{"formula": "Nb2Ga", "sg": "I4/mcm", "xc": "DFT-r2SCAN", "states at the Fermi level [per eV per atom]": 0.54}
{"formula": "Cr2Pd3Pt3", "sg": "Pmmm", "xc": "DFT-r2SCAN", "states at the Fermi level [per eV per atom]": 1.27}